- ScTa2Ru in Immm: r2SCAN unit cell volume 139.2 Å³, number of atoms in the cell 8
- GeSi2N4 in Pm, no. 6: PET-OMat-S+D3(BJ) (machine-learned potential) volume of the conventional unit cell (14 atoms) 155.2 Å³
- Ag5V2Se8 in P-42m: PBEsol cell volume 402.9 Å³, number of atoms in the cell 15
- In2GaP2As in I-4m2: PET-OMat-S (machine-learned potential) unit cell volume 305.6 Å³, number of atoms in the cell 12, volume per atom 25.47 Å³
- Cs2UO2I4 in C2/m: PBEsol unit cell volume 692.8 Å³, number of atoms in the cell 18, volume per atom 38.49 Å³
- InGaBAlP4 in Pm, no. 6: PBEsol unit-cell volume (Z = 2) 302.5 Å³
- ordered InSe0.75S0.25 in Cm, no. 8: r2SCAN+D3(BJ) unit cell volume 460.4 Å³, number of atoms in the cell 16, volume per atom 28.77 Å³
- BeBaAsH in P3m1, no. 156: PET-OMAD-S (machine-learned potential) unit-cell volume 71.51 Å³, number of atoms in the cell 4
- Ca4AsSeSCl in I-4m2: WC cell volume V 391.1 Å³, number of formula units Z 2
- 1T-TaTe2 in P-3m1: rVV10 unit cell volume (Z = 1) 84.47 Å³
- B20 cobalt monosilicide in P213, no. 198: r2SCAN unit cell volume 84.16 Å³, number of formula units Z 4
- BaS3 in Cmcm: r2SCAN volume of the unit cell (16 atoms) 487.3 Å³